HSE06 run on strontium osmium oxide Sr3OsO6 in No. 2 finished: electronic permittivity = 4.32, refractive index = 2.08, birefringence = 0.064, reflectance below the gap = 0.123, electronic polarisability = 18.5 Å³ per formula unit
HSE06 run on rutile-type calcium dibromide finished: electronic permittivity = 2.95, refractive index = 1.72, birefringence = 0.021, reflectance below the gap = 0.070, electronic polarisability = 9.30 Å³ per formula unit
HSE06 run on Ba2O21Se2Ta6 in No. 12 finished: electronic permittivity = 3.97, refractive index = 1.99, birefringence = 0.110, reflectance below the gap = 0.110, electronic polarisability = 53.4 Å³ per formula unit
HSE06 run on Cu2HgS4Si in No. 121 finished: electronic permittivity = 6.84, refractive index = 2.62, birefringence = 0.114, reflectance below the gap = 0.200, electronic polarisability = 24.2 Å³ per formula unit